Computed values

[PBEsol+DMFT] trigonal BaVO₃ (#164): electronic specific-heat coefficient γ = 8.525 mJ/(mol K²)
[r²SCAN] MgRh4Zn2Ga (P4/mmm): energy above hull (E_hull) = 3 meV/atom, cohesive energy (E_coh) = 4.24 eV per atom, N(E_F) = 0.37 per eV per atom, Sommerfeld constant without mass enhancement = 6.96 mJ/(mol K²), density ρ = 9.69 g/cm³